{"formula": "FeSi-type AuBe", "case": "(1 1 0) facet", "xc": "DFT (r2SCAN)", "E_surf [J m-2]": 1.33}
{"formula": "FePd8Cu2", "sg": "C2/m, #12", "xc": "DFT (r2SCAN)", "remark": "metallic, and in good metals electrons carry most of the heat", "Pugh's ductility index (B/G)": 3.17, "compressional wave velocity [km/s]": 4.82, "transverse elastic wave velocity vt [km/s]": 2.27, "Debye-averaged speed of sound [km/s]": 2.56, "ΘD [K]": 315, "lower limit of lattice thermal conductivity [W/m-K]": 0.89}
{"formula": "Na2PbF4", "sg": "Fd-3m, #227", "xc": "DFT (r2SCAN)", "mean Na Bader volume [Å³]": 8.1, "mean Pb Bader volume [Å³]": 26.3, "mean F Bader volume [Å³]": 17.7}
{"formula": "ZnGaAsS", "sg": "R3m, #160", "case": "carriers: holes, per-atom: 0.1", "xc": "DFT (r2SCAN)", "r2SCAN superconducting transition temperature at a doping of 0.1 holes per atom [K]": 0.4, "r2SCAN-based critical temperature for superconductivity in anisotropic theory under p-type doping of 0.1 holes per atom [K]": 0.5, "e-ph coupling parameter for 0.1 doped holes per atom using the r²SCAN functional": 0.38, "ω_log (r2SCAN, 0.1 holes/atom) [meV]": 14.6}
{"formula": "CrZn3", "sg": "I4/mmm, #139", "xc": "DFT (r2SCAN)", "mean Cr Bader volume [Å³]": 12.8, "mean Zn Bader volume [Å³]": 14.7}
{"formula": "half-Heusler TiPtGe", "sg": "F-43m, #216", "case": "+2.4% biaxial strain in the (110) plane", "xc": "DFT (r2SCAN)", "mh* (harmonic average over directions) [m0]": 0.588, "strain energy Es [meV atom⁻¹]": 16.92, "⟨σ∥⟩ (tension positive) [GPa]": 6.202}
{"formula": "GdCoSi", "sg": "P4/nmm, #129", "xc": "DFT (r2SCAN)", "closest Co–Si contact distance [Å]": 2.30, "closest Gd–Si contact distance [Å]": 2.95}
{"formula": "bcc antimony", "xc": "r2SCAN+rVV10", "Sb 5s PDOS per atom integrated over occupied states": 1.9, "mean energy of the filled antimony 5s states measured from the Fermi level [eV]": -8.95, "Sb 5p PDOS per atom integrated over occupied states": 3.1, "mean energy of the filled antimony 5p states measured from the Fermi level [eV]": -3.24}
{"formula": "CoPd2Ni6", "sg": "C2/m, #12", "xc": "PET-OMat-S (machine-learned potential)", "bulk modulus K [GPa]": 184}
{"formula": "ZrTiMo2N2", "sg": "Pm, #6", "xc": "PET-OMat-S (machine-learned potential)", "E_form [eV/atom]": -0.87}
{"formula": "Hg3HfO2F6", "sg": "R-3m", "xc": "r2SCAN+rVV10", "Hf-site field-gradient asymmetry parameter": 0.00, "electric field gradient Vzz at O [×10²¹ V/m²]": -17.2, "O-site field-gradient asymmetry parameter": 0.00}
{"formula": "C7H12Li2O11S", "sg": "P-1", "case": "(100) surface, ending in half a plane of H over half a plane of H4O4, H, HO, 2 C, half a plane of H and O, from the bulk band edges", "xc": "r2SCAN+rVV10", "E_vac − E_VBM [eV]": 5.81}